According to r2SCAN+rVV10, Fm-3m CaF2(110) on P4mm PbTiO3(100) has a work of separation of 1.36 J/m², a minimum atom–atom distance between film and substrate of 2.07 angstrom and an interface dipole potential step ΔV of -1.04 eV.